InRaSb (space group #62) was studied in r2SCAN+rVV10, where its field gradient Vzz (Ra) equals 14.7 ×10²¹ V/m², its field gradient's asymmetry (Ra) equals 0.11, its field gradient Vzz (In) equals 8.68 ×10²¹ V/m², its field gradient's asymmetry (In) equals 0.17, its quadrupole coupling size (In) equals 162 MHz and its highest NQR line (In) equals 26.9 MHz.
Within LDA, Hf2S (space group P63/mmc) (+1.2% biaxial strain in the (10-10) plane) (remark: doubtful) is found to have a density of states within about 0.2 eV of the Fermi level of 0.490 states/eV per atom.
Within r²SCAN, Ag₃Na₄RbF₁₂ (space group #204) is found to have a magnetisation of 0.082 T and a spin polarisation at Fermi level of 100 %.
Sc5Pt (space group C2/m) was studied in r²SCAN, where its plasma frequency equals 2.76 eV, its rms Fermi velocity equals 2.86 ×10⁵ m/s, its resistivity times mean free path equals 20.4 ×10⁻¹⁶ Ω m², its lowest plasma frequency equals 2.12 eV, its highest plasma frequency equals 3.42 eV and its resistivity times mean free path along best axis equals 14.3 ×10⁻¹⁶ Ω m².